Simulation summary

Q: What does r2SCAN meta-GGA give for LaSc2Zn6 (P6/mmm)?
A: The saturation magnetization is 0.048 T and the spin polarization ratio at the Fermi level is 28 %.

Q: What does r2SCAN meta-GGA give for CuPtO₄ (I4₁md)?
A: The saturation magnetization is 0.19 T and the spin polarization ratio at the Fermi level is -69 %.